defect chalcopyrite In2CdTe4 was studied in r2SCAN+rVV10 and r2SCAN, where its α_e equals 0.304, its binding energy of the electron polaron equals 5.8 meV, its m*_pol (electron) equals 0.14 mₑ, its valence-band Fröhlich constant equals 0.560, its hole-polaron binding energy E_b equals 11 meV and its polaron-renormalized hole effective mass equals 0.46 mₑ.
orthorhombic CdNaSb [Pnma, orthorhombic] was studied in r2SCAN+rVV10 and r2SCAN, where its α_e equals 0.353, its binding energy of the electron polaron equals 6.6 meV, its valence-band Fröhlich constant equals 0.453, its hole-polaron binding energy E_b equals 8.7 meV and its effective longitudinal optical phonon frequency equals 19 meV.
Within r²SCAN, TlNO2 [P3121] is found to have an α_e of 5.48, a binding energy of the electron polaron of 132 meV and an effective longitudinal optical phonon frequency of 22 meV.
Within r²SCAN, monoclinic Ga2MgS4 [C2/c, monoclinic] is found to have an α_e of 0.877, a binding energy of the electron polaron of 35 meV, a m*_pol (electron) of 0.33 mₑ, a valence-band Fröhlich constant of 2.87, a hole-polaron binding energy E_b of 118 meV and an effective longitudinal optical phonon frequency of 40 meV.